Within r2SCAN+rVV10, TiSc$_2$Cs$_2$Se$_6$ in C2/m is found to have an electron band mass of 1.50 m_e.
Within r2SCAN+U, Ni$_3$VO$_8$As in C2/m (at 300 K) is found to have a lattice thermal conductivity (κ$_l$) along [100] of 11 W/(m K), a κ$_{ph}$ ∥ b of 13 W/(m K) and a phonon thermal conductivity parallel to c of 14 W/(m K).
Within r2SCAN meta-GGA, a (221)-oriented A15 GaMo$_3$ surface is found to have a γ$_{surf}$ of 3.0 J m-2.
Within r2SCAN meta-GGA, In$_4$AuSc$_5$ in P4/mmm is found to have a ρλ product along the least favorable axis of 18.4 ×10⁻¹⁶ Ω m².
Within r2SCAN+rVV10, Bi3ScS6 in R-3 is found to have a Bi 6s orbital occupancy per atom of 2.0, an occupied Bi 6s band center relative to the valence band maximum of -9.78 eV, a Bi 6p orbital occupancy per atom of 2.1, a Sc 3d orbital occupancy per atom of 1.6, a S 3p orbital occupancy per atom of 4.7 and an occupied S 3p band center relative to the valence band maximum of -2.01 eV.
Within r2SCAN+rVV10, IrTa$_2$Te$_6$ in C2/m is found to have a B$_0$ of 46 GPa.
Within HSE06 hybrid DFT, ferroelectric NbLiO$_3$ is found to have a calculated lowest direct bandgap of 5.12 eV. Experiment gives it a smallest direct gap of 3.8 eV (single crystal, optical absorption).
Dy3CuGeS7 in P63 was studied in r2SCAN meta-GGA (remark: signs depend on the cell's orientation), where its electrooptic constant r$_{33}$ equals 0.99 pm/V, its electrooptic constant r$_{13}$ equals -0.72 pm/V, its electrooptic constant r$_{51}$ equals 0.04 pm/V and its electrooptic constant r$_{41}$ equals -0.04 pm/V.